Simulation summary

| Formula | Space group | Case | Theory | Result |
|---|---|---|---|---|
| CaSeBr | C2/m, monoclinic | - | r2SCAN+rVV10 | nearest neighbours (Se–Se) 2.41 Å; nearest neighbours (Ca–Br) 2.93 Å |
| SrAuGa2Ge | Imm2, orthorhombic | - | r²SCAN | states at the Fermi level per eV per atom of its element (Sr 4d) 0.28; states at the Fermi level per eV per atom of its element (Au 5d) 0.086; states at the Fermi level per eV per atom of its element (Ga 4s) 0.056; states at the Fermi level per eV per atom of its element (Ga 4p) 0.33; states at the Fermi level per eV per atom of its element (Ge 4s) 0.070; states at the Fermi level per eV per atom of its element (Ge 4p) 0.27 |
| C9H11AlO2Se | P-1, triclinic | - | r2SCAN+rVV10 | energy above hull 284 meV/atom; cohesive energy 4.74 eV/atom; density 1.68 g/cm³ |
| Co14IrPt | P4/mmm, tetragonal | 193Ir Mössbauer resonance | r²SCAN | isomer shift against Ir metal (Ir) 0.81 mm/s |
| BaPdV2O8 | P-3, trigonal | - | r²SCAN | vibrational free energy (50 K) 72 meV/atom; vibrational free energy (100 K) 70 meV/atom; vibrational free energy (200 K) 60 meV/atom; vibrational free energy (298 K) 42 meV/atom; vibrational free energy (600 K) -46 meV/atom; vibrational free energy (1000 K) -218 meV/atom |
| Rb3La2NdO6 | C2/m | - | r2SCAN shifted to the HSE06 gap | refractive index at 589 nm (perpendicular to the ab plane) 1.83; refractive index at 589 nm (along b) 1.91; refractive index at 589 nm (along a) 1.91 |
| Sb (0001)/litharge-type SnO (001) | - | - | r2SCAN+rVV10 with HSE06 band edges | electron barrier -0.10 eV |
| ordered Cs1.5Li0.5PuS3 | C2/m, monoclinic | - | r2SCAN+rVV10 | energy above hull 29 meV/atom; cohesive energy 4.17 eV/atom; density 5.27 g/cm³; formation energy with spin-orbit coupling -1.707 eV/atom |
| Bi2ScS4Br | C2/m | - | r2SCAN + SOC | valence spin splitting 0.00 meV; valence spin splitting coefficient α 0.00 eV Å; conduction spin splitting 0.00 meV; conduction spin splitting coefficient α 0.00 eV Å |
| ScIn3S6 | R3 | - | HSE06, with r2SCAN's spin-orbit correction | calculated band gap in the photodiode 2.30 eV |
| HfZrCoAs | P21/m | - | r²SCAN | field gradient Vzz (As) 1.56 ×10²¹ V/m²; field gradient's asymmetry (As) 0.49; quadrupole coupling size (As) 11.8 MHz; highest NQR line (As) 6.12 MHz |
| RbNaTeCl6 | P312 | -1.2% uniaxial strain along [1-100] | PBEsol | energy relative to the unstrained cell 0.128 meV/atom; uniaxial stress, positive in tension -0.100 GPa |